First-principles data

r²SCAN run on BaCdO2 (space group Pnma) finished: dimensionless Fröhlich coupling strength for electrons = 1.48, binding energy of the electron polaron = 78 meV, e⁻ polaron eff. mass = 0.43 m_0, Fröhlich electron-phonon coupling parameter for holes = 3.79, binding energy of the hole polaron = 207 meV
r2SCAN+rVV10 and r2SCAN run on Ag2WSe4 (space group I-42m) finished: dimensionless Fröhlich coupling strength for electrons = 0.260, binding energy of the electron polaron = 6.9 meV, e⁻ polaron eff. mass = 1.4 m_0, effective longitudinal optical phonon frequency = 27 meV
r²SCAN run on BaSi2O5 (space group C2/c) finished: dimensionless Fröhlich coupling strength for electrons = 3.48, binding energy of the electron polaron = 162 meV, e⁻ polaron eff. mass = 1.0 m_0, Fröhlich electron-phonon coupling parameter for holes = 12.0, effective longitudinal optical phonon frequency = 44 meV
r²SCAN run on TmBi2O4Cl (space group No. 123) finished: dimensionless Fröhlich coupling strength for electrons = 1.44, binding energy of the electron polaron = 70 meV, e⁻ polaron eff. mass = 0.37 m_0, Fröhlich electron-phonon coupling parameter for holes = 2.82, binding energy of the hole polaron = 141 meV, hole-polaron mass m_pol = 1.9 m_0
r²SCAN run on KBi(SO4)Cl2 (space group No. 19) finished: dimensionless Fröhlich coupling strength for electrons = 8.94, Fröhlich electron-phonon coupling parameter for holes = 8.63, effective longitudinal optical phonon frequency = 32 meV
r2SCAN+rVV10 and r2SCAN run on YAsTe (space group No. 62) finished: dimensionless Fröhlich coupling strength for electrons = 0.158, binding energy of the electron polaron = 3.4 meV, e⁻ polaron eff. mass = 0.18 m_0, effective longitudinal optical phonon frequency = 22 meV
r²SCAN run on Mg2Te2O7 (space group No. 8) finished: dimensionless Fröhlich coupling strength for electrons = 3.33, binding energy of the electron polaron = 210 meV, e⁻ polaron eff. mass = 2.6 m_0, Fröhlich electron-phonon coupling parameter for holes = 4.48, binding energy of the hole polaron = 289 meV, effective longitudinal optical phonon frequency = 61 meV
r²SCAN run on Al3O3(PO4) (space group No. 160) finished: dimensionless Fröhlich coupling strength for electrons = 1.74, binding energy of the electron polaron = 174 meV, e⁻ polaron eff. mass = 0.61 m_0, Fröhlich electron-phonon coupling parameter for holes = 4.65, binding energy of the hole polaron = 485 meV, hole-polaron mass m_pol = 11 m_0
r²SCAN run on Ba3Sc2O5F2 (space group No. 139) finished: dimensionless Fröhlich coupling strength for electrons = 2.81, binding energy of the electron polaron = 163 meV, e⁻ polaron eff. mass = 1.1 m_0, Fröhlich electron-phonon coupling parameter for holes = 5.85, effective longitudinal optical phonon frequency = 56 meV
r²SCAN run on MgAl2O4 (magnesium aluminate) (space group No. 156) finished: dimensionless Fröhlich coupling strength for electrons = 1.68, binding energy of the electron polaron = 170 meV, e⁻ polaron eff. mass = 0.57 m_0, Fröhlich electron-phonon coupling parameter for holes = 11.9, effective longitudinal optical phonon frequency = 99 meV
r2SCAN+rVV10 and r2SCAN run on Sn(BF4)F (space group No. 9) finished: dimensionless Fröhlich coupling strength for electrons = 9.40, Fröhlich electron-phonon coupling parameter for holes = 8.90, effective longitudinal optical phonon frequency = 36 meV
r²SCAN run on BaMg2(AsO4)2 (space group R-3) finished: dimensionless Fröhlich coupling strength for electrons = 3.01, binding energy of the electron polaron = 140 meV, e⁻ polaron eff. mass = 0.84 m_0, Fröhlich electron-phonon coupling parameter for holes = 7.17, effective longitudinal optical phonon frequency = 45 meV
r²SCAN run on beta-barium tetraborate finished: dimensionless Fröhlich coupling strength for electrons = 3.96, binding energy of the electron polaron = 354 meV, e⁻ polaron eff. mass = 5.2 m_0, Fröhlich electron-phonon coupling parameter for holes = 6.56, effective longitudinal optical phonon frequency = 85 meV
r²SCAN run on Li8N2Se (space group No. 109) finished: dimensionless Fröhlich coupling strength for electrons = 1.61, binding energy of the electron polaron = 74 meV, e⁻ polaron eff. mass = 0.48 m_0, effective longitudinal optical phonon frequency = 45 meV
r²SCAN run on half-Heusler ScPdSb (space group F-43m) finished: dimensionless Fröhlich coupling strength for electrons = 0.222, binding energy of the electron polaron = 6.1 meV, e⁻ polaron eff. mass = 0.87 m_0, Fröhlich electron-phonon coupling parameter for holes = 0.140, binding energy of the hole polaron = 3.8 meV, hole-polaron mass m_pol = 0.39 m_0
r2SCAN+rVV10 and r2SCAN run on CsAgO (space group No. 139) finished: dimensionless Fröhlich coupling strength for electrons = 2.05, binding energy of the electron polaron = 48 meV, e⁻ polaron eff. mass = 0.60 m_0, Fröhlich electron-phonon coupling parameter for holes = 5.23, binding energy of the hole polaron = 128 meV, effective longitudinal optical phonon frequency = 23 meV
r²SCAN run on SrBi2SnO6 (space group No. 146) finished: dimensionless Fröhlich coupling strength for electrons = 3.30, binding energy of the electron polaron = 180 meV, e⁻ polaron eff. mass = 3.0 m_0, effective longitudinal optical phonon frequency = 52 meV
r²SCAN run on AgScSeS (space group No. 160) finished: dimensionless Fröhlich coupling strength for electrons = 1.25, binding energy of the electron polaron = 41 meV, e⁻ polaron eff. mass = 1.0 m_0, Fröhlich electron-phonon coupling parameter for holes = 0.935, binding energy of the hole polaron = 31 meV, hole-polaron mass m_pol = 0.66 m_0
r2SCAN+rVV10 and r2SCAN run on ZrSnSe4 (space group No. 44) finished: dimensionless Fröhlich coupling strength for electrons = 1.01, binding energy of the electron polaron = 19 meV, e⁻ polaron eff. mass = 0.56 m_0, Fröhlich electron-phonon coupling parameter for holes = 1.05, binding energy of the hole polaron = 20 meV, hole-polaron mass m_pol = 0.68 m_0
r²SCAN run on Cu2CdGeTeS3 (space group No. 8) finished: dimensionless Fröhlich coupling strength for electrons = 0.185, binding energy of the electron polaron = 5.3 meV, e⁻ polaron eff. mass = 0.12 m_0, Fröhlich electron-phonon coupling parameter for holes = 0.446, binding energy of the hole polaron = 13 meV, effective longitudinal optical phonon frequency = 28 meV
r²SCAN run on orthorhombic silver(I) thiocyanate finished: dimensionless Fröhlich coupling strength for electrons = 4.04, binding energy of the electron polaron = 56 meV, e⁻ polaron eff. mass = 2.4 m_0, Fröhlich electron-phonon coupling parameter for holes = 4.93, binding energy of the hole polaron = 69 meV, hole-polaron mass m_pol = 6.0 m_0
r²SCAN run on Sr2(Se2O5)(SeO3) (space group No. 2) finished: dimensionless Fröhlich coupling strength for electrons = 8.01, Fröhlich electron-phonon coupling parameter for holes = 11.5, effective longitudinal optical phonon frequency = 38 meV
r²SCAN run on Sb2O5 (antimony(V) oxide) (space group No. 15) finished: dimensionless Fröhlich coupling strength for electrons = 1.05, binding energy of the electron polaron = 72 meV, e⁻ polaron eff. mass = 0.31 m_0, effective longitudinal optical phonon frequency = 68 meV
r²SCAN run on CaAsS3 (space group No. 14) finished: dimensionless Fröhlich coupling strength for electrons = 3.10, binding energy of the electron polaron = 88 meV, e⁻ polaron eff. mass = 3.8 m_0, effective longitudinal optical phonon frequency = 27 meV